DFT results

* FeSe3U (Cmcm): HSE06 hybrid DFT calculated minimum direct band gap 1.34 eV
* As4Se5 (P21): r²SCAN+rVV10 elastic shear modulus 7 GPa, Young's modulus 18 GPa
* In2MnPd8 (C2/m): r2SCAN meta-GGA mean atomic volume 15.8 Å³ per atom
* Sc2SbP (P63/mmc): r2SCAN meta-GGA absolute value of the nuclear quadrupole coupling constant of antimony 68.5 MHz, position of the highest-frequency peak in the antimony NQR spectrum 20.6 MHz, main component V_zz of the EFG tensor at P 0.07 ×10²¹ V/m², P quadrupolar asymmetry parameter η_Q 0.00
* AgCa2Cu2 (C2/c): r2SCAN meta-GGA unscreened plasma frequency 3.79 eV, Fermi velocity v_F (rms) 5.44 ×10⁵ m/s, ρ_0 × λ 20.1 ×10⁻¹⁶ Ω m², ħω_p,min 3.67 eV, maximum plasma frequency 3.95 eV, ρ × λ (best axis) 18.9 ×10⁻¹⁶ Ω m²
* CsTe3TmZn (Cmcm), zirconium substituting for thulium: r²SCAN+rVV10 with HSE06 band edges zero-phonon energy for hole capture at a centre of charge 0 1.14 eV, reorganisation energy λ for hole capture by a centre of charge 0 0.25 eV, mean phonon energy of the q → q + 1 hole-capture transition with q = 0 17 meV, S (Huang–Rhys, lower bound) for h⁺ capture at q = 0 15.2, classical barrier ΔE_b for non-radiative hole capture in the 0 charge state 0.77 eV, free-to-bound emission peak (radiative hole capture, initial q = 0) 0.88 eV
* Nb3Ta2Ti (P4/mmm), +3% axial strain in the [110] direction: HISS (remark: doubtful: it relaxed to a cell whose proportions differ from the given one's by over 8%) lowest ω_opt(Γ) (< 0 if imaginary) 55.27 cm^-1
* Zn4O3S (I-42m), -1.6% uniaxial strain along [110]: GLLB-SC calculated direct band gap 2.150 eV